crystal  symmetry  system  functional  remark  result
Bi3Al5O12  Ia-3d  Cr on Al's site, site 24d at 0.38 0 0.25  r²SCAN with HSE06 band edges  further charges may be stable  (0/-) defect level above the top of the valence band 2.93 eV; (0/-) defect level below the bottom of the conduction band 1.43 eV; (-/3-) defect level above the top of the valence band 3.80 eV; (-/3-) defect level below the bottom of the conduction band 0.56 eV
barium aluminum niobate (Ba$_{2}$AlNbO$_{6}$)  Fm$\bar{3}$m, No. 225  Nb-site W  HSE06 hybrid DFT  -  (+/0) defect level above the top of the valence band 3.46 eV; (+/0) defect level below the bottom of the conduction band 1.02 eV; (0/-) defect level above the top of the valence band 3.96 eV; (0/-) defect level below the bottom of the conduction band 0.53 eV
2H-barium nickelate  -  O-site Cl  r²SCAN with HSE06 band edges  further charges may be stable  (+/0) defect level above the top of the valence band 1.97 eV; (+/0) defect level below the bottom of the conduction band 1.28 eV
beta-vanadium(V) oxide  -  missing O atom, 2e (0.68, 0.25, 0.0)  r²SCAN+rVV10 with HSE06 band edges  further charges may be stable  (2+/+) defect level above the top of the valence band 2.12 eV; (2+/+) defect level below the bottom of the conduction band 0.77 eV